In2Si (Fm-3m)
functional: r2SCAN
total magnetic moment: 0.00 μB per formula unit

tetragonal Co1 Ni1 Sn1 Zn1 (P4mm, tetragonal)
functional: PBEsol
remark: another spin order may be lower
net magnetic moment: 0.69 μB per formula unit

monoclinic Cu1 F8 O24 S8 Tl7 (Cm, monoclinic)
functional: HSE06
magnetic moment: 0.00 μB/formula unit

rhombohedral Mo1 O6 Sr3 (R$\bar{3}$, rhombohedral)
functional: r2SCAN
net magnetic moment: 0.00 μB per formula unit

orthorhombic O1 Rb3 Se3 V1 (Pnma, orthorhombic)
functional: r2SCAN+rVV10
magnetic moment: 0.00 μB/formula unit

cubic Al2 Mn1 (Fd$\bar{3}$m, cubic)
functional: r2SCAN
total magnetic moment: 0.00 μB/formula unit

V2TcO7 (Cmmm)
functional: r2SCAN+U
total spin moment: 0.00 μB per formula unit

tetragonal I1 Sc1 Se1 (P4/nmm, tetragonal)
functional: r2SCAN+rVV10
total magnetic moment: 0.00 μB/formula unit

LaZn2Al2 (I4/mmm)
functional: r2SCAN
net magnetic moment: 0.00 μB per formula unit

Y2Au (Pnma)
functional: r2SCAN
total spin moment: 0.00 μB/formula unit

TlCoTiF7 (Cmcm)
functional: PBE+U
remark: another spin order may be lower
net moment: 3.0 μB/formula unit

V3Sb2Se3 (P-62m)
functional: LDA
remark: another spin order may be lower
total magnetic moment: 3.60 μB per formula unit